compound & space group & system & functional & result \\
\hline
TaInSr$_2$O$_6$ & C2/m & hole transport & r2SCAN with spin–orbit coupling & S at carrier concentration 1e+18 cm⁻³ and T = 600 K 833 uV/K; S at carrier concentration 1e+19 cm⁻³ and T = 600 K 635 uV/K; S at carrier concentration 1e+20 cm⁻³ and T = 600 K 437 uV/K; S at carrier concentration 1e+21 cm⁻³ and T = 600 K 242 uV/K \\
Co$_3$WZr$_2$ & R-3m & - & r2SCAN meta-GGA & unsigned on-site spin magnetic moment (Co, w/ SOC) 1.28 Bohr magnetons \\
pyrochlore Pt$_2$Nd$_2$O$_7$ & - & - & r2SCAN meta-GGA & mean energy of the longitudinal polar phonons 40 meV \\
FeCO$_5$ & P1 & - & r2SCAN+U+rVV10 & m$_e$* (DOS) 15 m_0; effective density of states in the conduction band at 300 K 1.4e+21 cm⁻³; energy offset of the next same-spin conduction band 0.41 eV; hole effective mass 12 m_0; hole density-of-states effective mass 16 m_0; VB effective density of states at 300 K 1.6e+21 cm⁻³ \\